Calculated properties

At the GW (G0W0@r2SCAN) level, KNaS in Pnma shows a calculated least direct gap of 4.68 eV, a quasiparticle weight at valence top of 0.77 and a quasiparticle weight at conduction bottom of 0.83.
At the r2SCAN+U level, aeschynite-type YFeWO6 shows a shear modulus of 90 GPa and a Young's modulus of 232 GPa.